First-principles data

At the PET-OMAD-S (machine-learned potential) level, InGa₃P₃Sb [#160] (remark: without LO-TO splitting) shows a highest-frequency Γ mode without LO–TO splitting of 353 1/cm.

According to r2SCAN+U, La₁₅Cu₁₆O₄₅(BO₃) [#8] has a cell volume per atom of 11.6 Å^3/atom.

According to r2SCAN with HSE06 band edges, an oxygen atom occupying a fluorine lattice site in CaF₂ (calcium difluoride) [#225] has a ZPL of the conduction-band-to-defect transition (initial charge state 0) of 5.29 eV, a lattice reorganization energy λ (e⁻ capture, initial q = 0) of 1.95 eV, an avg. phonon energy (e⁻ capture at q = 0) of 43 meV, a lower limit of the Huang-Rhys parameter for electron capture at q = 0 of 45.8, a classical energy barrier to non-radiative electron capture by the defect in charge state 0 of 1.43 eV and an emission peak energy for radiative electron capture in charge state 0 of 3.34 eV.

At the r2SCAN level, EuCoGe₃ [#107] shows a density of states within about 0.2 eV of the Fermi energy of 0.714 states/eV per atom, a spin polarization around the Fermi energy of 55.55 % and a largest local spin magnetic moment μ_spin of 6.399 Bohr magnetons.